{"formula": "C12H8N2O6U", "sg": "Cc", "xc": "r2SCAN+rVV10", "energy above hull [meV/atom]": 213, "cohesive energy [eV/atom]": 5.60, "density [g/cm³]": 2.80, "formation energy with spin-orbit coupling [eV/atom]": -0.646}
{"formula": "monoclinic CuSe₂Cl", "sg": "P2₁/c", "xc": "r2SCAN+rVV10", "energy above hull [meV/atom]": 0.0, "cohesive energy [eV/atom]": 3.09, "density [g/cm³]": 4.58}
{"formula": "orthorhombic LaNb₂O₆Cl", "sg": "Pnma", "xc": "DFT (r2SCAN)", "energy above hull [meV/atom]": 5, "cohesive energy [eV/atom]": 6.60, "density [g/cm³]": 5.03}
{"formula": "NaAg2ScBr6", "sg": "R3", "xc": "r2SCAN+rVV10", "energy above hull [meV/atom]": 30, "cohesive energy [eV/atom]": 3.34, "density [g/cm³]": 4.65}
{"formula": "rhombohedral Li₄AlRh₃O₈", "sg": "R3̄m", "xc": "DFT (r2SCAN)", "energy above hull [meV/atom]": 5, "cohesive energy [eV/atom]": 4.87, "density [g/cm³]": 5.62}
{"formula": "hexagonal Li₂B₁₀H₁₀", "sg": "P6₄22", "xc": "DFT (r2SCAN)", "energy above hull [meV/atom]": 63, "cohesive energy [eV/atom]": 4.31, "density [g/cm³]": 1.05}
{"formula": "C7H8MnN4O3", "sg": "P-1", "xc": "r2SCAN+rVV10", "energy above hull [meV/atom]": 212, "cohesive energy [eV/atom]": 4.88, "density [g/cm³]": 1.95}
{"formula": "KTl3Th2Te6", "sg": "C2/m", "xc": "r2SCAN+rVV10", "energy above hull [meV/atom]": 49, "cohesive energy [eV/atom]": 3.99, "density [g/cm³]": 6.96, "formation energy with spin-orbit coupling [eV/atom]": -0.978}
{"formula": "triclinic Na₂AgPdCl₆", "sg": "P1", "xc": "DFT (r2SCAN)", "energy above hull [meV/atom]": 18, "cohesive energy [eV/atom]": 2.90, "density [g/cm³]": 3.38}
{"formula": "trigonal Sr₂Zn₂O₂TeSe", "sg": "P3m1", "xc": "DFT (r2SCAN)", "energy above hull [meV/atom]": 13, "cohesive energy [eV/atom]": 4.04, "density [g/cm³]": 5.13, "formation energy with spin-orbit coupling [eV/atom]": -1.906}
{"formula": "orthorhombic MgP₄O₁₁", "sg": "Cmce", "xc": "DFT (r2SCAN)", "energy above hull [meV/atom]": 0.0, "cohesive energy [eV/atom]": 5.31, "density [g/cm³]": 2.51}
{"formula": "triclinic PbMnNpO₅", "sg": "P1̄", "xc": "r2SCAN+U", "energy above hull [meV/atom]": 108, "density [g/cm³]": 7.65}
{"formula": "cubic NaCaHgSb", "sg": "F4̄3m", "xc": "r2SCAN+rVV10", "energy above hull [meV/atom]": 4, "cohesive energy [eV/atom]": 2.46, "density [g/cm³]": 6.04, "formation energy with spin-orbit coupling [eV/atom]": -0.740}
{"formula": "cubic Ra₂MnWO₆", "sg": "Fm3̄m", "xc": "r2SCAN+U", "energy above hull [meV/atom]": 0.0, "density [g/cm³]": 9.02}
{"formula": "triclinic TeAt₂", "sg": "P1", "xc": "r2SCAN+rVV10", "energy above hull [meV/atom]": 69, "density [g/cm³]": 5.58, "formation energy with spin-orbit coupling [eV/atom]": 0.056}
{"formula": "monoclinic KPuGeO₅", "sg": "C2/c", "xc": "r2SCAN+U", "energy above hull [meV/atom]": 67, "density [g/cm³]": 5.83}
{"formula": "rhombohedral KSmSeS", "sg": "R3m", "xc": "r2SCAN+rVV10", "remark": "4f levels left out", "energy above hull [meV/atom]": 5, "density [g/cm³]": 4.44}
{"formula": "Sr3AlSbO7", "sg": "I4mm", "xc": "DFT (r2SCAN)", "energy above hull [meV/atom]": 50, "cohesive energy [eV/atom]": 5.39, "density [g/cm³]": 5.52, "formation energy with spin-orbit coupling [eV/atom]": -2.770}
{"formula": "Sn2MoF8", "sg": "P-1", "xc": "r2SCAN+U+rVV10", "energy above hull [meV/atom]": 75, "density [g/cm³]": 4.84, "formation energy with spin-orbit coupling [eV/atom]": -2.562}
{"formula": "K3La2ErSe6", "sg": "C2/m", "xc": "r2SCAN+rVV10", "remark": "4f levels left out", "energy above hull [meV/atom]": 9, "density [g/cm³]": 4.70}
{"formula": "tetragonal NaMoCl₆", "sg": "P4₂/m", "xc": "r2SCAN+U+rVV10", "energy above hull [meV/atom]": 24, "density [g/cm³]": 2.74}
{"formula": "monoclinic CuBe₂Cl₆", "sg": "C2/c", "xc": "r2SCAN+U+rVV10", "energy above hull [meV/atom]": 47, "density [g/cm³]": 2.49}
{"formula": "triclinic C₄H₉N₉O₅", "sg": "P1̄", "xc": "r2SCAN+rVV10", "energy above hull [meV/atom]": 368, "cohesive energy [eV/atom]": 4.30, "density [g/cm³]": 1.86}
{"formula": "C11H10F3IN2O3S", "sg": "P-1", "xc": "r2SCAN+rVV10", "energy above hull [meV/atom]": 313, "cohesive energy [eV/atom]": 4.71, "density [g/cm³]": 2.04, "formation energy with spin-orbit coupling [eV/atom]": -0.405}
{"formula": "rhombohedral SrCa₇Mn₇TiO₂₄", "sg": "R3m", "xc": "r2SCAN+U", "energy above hull [meV/atom]": 59, "density [g/cm³]": 4.65}
{"formula": "ludwigite-type Ni₂AlO₂(BO₃)", "measured": "density = 4.65 g/cm³ (X-ray density, X-ray diffraction)", "xc": "r2SCAN+U", "energy above hull [meV/atom]": 0.0, "density [g/cm³]": 4.87}
{"formula": "trigonal CsLiRuF₆", "sg": "P312", "xc": "DFT (r2SCAN)", "energy above hull [meV/atom]": 32, "cohesive energy [eV/atom]": 4.10, "density [g/cm³]": 3.71}
{"formula": "monoclinic C₄H₁₄Cl₂NO₈Sm", "sg": "P2₁", "xc": "r2SCAN+rVV10", "remark": "4f levels left out", "energy above hull [meV/atom]": 59, "density [g/cm³]": 2.33}
{"formula": "monoclinic V(SO₄)₂Cl", "sg": "C2/m", "xc": "r2SCAN+rVV10", "energy above hull [meV/atom]": 111, "cohesive energy [eV/atom]": 4.39, "density [g/cm³]": 2.84}
{"formula": "monoclinic Cu₂GaAlO₂(AsO₄)₂", "sg": "P2₁", "xc": "DFT (r2SCAN)", "energy above hull [meV/atom]": 0.0, "cohesive energy [eV/atom]": 4.65, "density [g/cm³]": 4.20}
{"formula": "rhombohedral Cs₂NpW₃O₁₂", "sg": "R3̄m", "xc": "DFT (r2SCAN)", "energy above hull [meV/atom]": 39, "cohesive energy [eV/atom]": 6.12, "density [g/cm³]": 6.98, "formation energy with spin-orbit coupling [eV/atom]": -2.578}
{"formula": "monoclinic PmBiO₄", "sg": "C2/c", "xc": "DFT (r2SCAN)", "remark": "4f levels left out", "energy above hull [meV/atom]": 8, "density [g/cm³]": 8.25, "formation energy with spin-orbit coupling [eV/atom]": -2.090}